First-principles data

r2SCAN with HSE06 band edges gives a B-site vacancy in B6 Hf1 O18 Sr7 in R-3 (at the allowed chemical potentials that minimize its formation energy) (remark: further charges may be stable) a formation energy with the Fermi level at midgap of 2.60 eV.
r2SCAN+rVV10 gives Bi1 In3 Te6 in P21/m a mean Bader atomic volume of bismuth of 28.6 Å3, a mean Bader atomic volume of indium of 21.8 Å3 and a mean Bader atomic volume of tellurium of 39.2 Å3.
r2SCAN+rVV10 with HSE06 band edges predicts that a Cl atom occupying a S lattice site in antimony sulfide in P-1 (Wyckoff 2i, x = 0.06, y = 0.09, z = 0.38, growth conditions giving the defect its lowest formation energy) (remark: further charges may be stable) has a formation energy with the Fermi level at midgap of 0.79 eV.
r2SCAN gives O1 Sc1 Ta1 Zr2 in P4/mmm a formation energy from the elements of -1.17 eV/atom.